[DFT-r2SCAN] Be4Si3P2Se3 [P-4m2, no. 115], temperature: 300, grain: 20: lattice thermal conductivity along c at 300 K by the Boltzmann equation in r2SCAN = 30.53 W/(m K)